DFT results

Ti2Pt2Ni2InAl (P-4m2, #115), at 9 GPa by r2SCAN (remark: without LO-TO splitting) => highest Γ-point phonon frequency 354 cm-1
Sb2GaN2As (P3m1), on the lattice of In2GaN2As by HSE06 (remark: without LO-TO splitting) => highest Γ-point phonon frequency 497 cm-1
Al4PAs3 (Pmm2) by PBEsol (remark: without LO-TO splitting) => highest Γ-point phonon frequency 413 cm-1
Ga7P6Sb (R3m) by r2SCAN (remark: without LO-TO splitting) => highest Γ-point phonon frequency 384 cm-1
Ca2ZrO4 (Pbam, #55) by r2SCAN (remark: without LO-TO splitting) => highest Γ-point phonon frequency 652 cm-1
Cs3NaMoWO8 (P3m1, #156), -1% biaxial strain in the (0001) plane by PBEsol (remark: without LO-TO splitting) => highest Γ-point phonon frequency 926 cm-1
K4CuV5O15Cl (P4) by r2SCAN (remark: without LO-TO splitting) => highest Γ-point phonon frequency 1046 cm-1
Ba5Tm8Zn4O21 (I4/m) by r2SCAN (remark: without LO-TO splitting) => highest Γ-point phonon frequency 613 cm-1